When rhombohedral copper scandium oxide (CuScO2) in R-3m is calculated with a learned potential, harmonic, at constant volume, without any electrons' part, on a structure that the potential relaxed and DFT didn't, the constant-volume heat capacity C<sub>V</sub> at 298 K (MLIP, harmonic approximation) is 76.8 J/(mol K).

When monoclinic Ti<sub>4</sub>RuS<sub>8</sub> in C2/m is calculated with r2SCAN, the E<sub>hull</sub> is 0.0 meV per atom, the E<sub>coh</sub> is 5.17 eV per atom, the density of states at the Fermi level is 0.41 per eV per atom, the unrenormalized Sommerfeld coefficient γ<sub>0</sub> is 12.6 mJ/(mol K²) and the density is 3.99 g/cm3.